Computed values

Calculations on Ba5AuI5 (space group No. 12) with r2SCAN+rVV10 yield an rms displacement of I along the a axis at 298 K of 0.181 Å, a b-axis RMS displacement of I at 298 K of 0.247 Å and an I c-axis RMS displacement at 298 K of 0.181 Å.